Calculated properties

Within DFT-r2SCAN, Cu2CdGeSeS3 (Cm) is found to have a maximum directional lattice thermal conductivity at room temperature from the Boltzmann transport equation with r2SCAN of 4.82 W m-1 K-1.